Simulation summary

At the DFT-r2SCAN level, CsY(SO4)2 (P-3) shows a calculated minimum direct band gap of 6.49 eV. At the DFT-HSE06 level, NaCrSnSe4 (Pm) shows a calculated minimum direct band gap of 1.42 eV and a calculated SOC-corrected band gap of 0.98 eV. According to DFT-HSE06, LiPb2GaBr6 (R3) has a calculated minimum direct band gap of 3.31 eV, a calculated SOC-corrected band gap of 2.23 eV and a calculated Eg^dir (with SOC) of 2.50 eV. According to DFT-HSE06, monoclinic Ba2GdCl7 (P21/c, No. 14) has a calculated minimum direct band gap of 6.03 eV.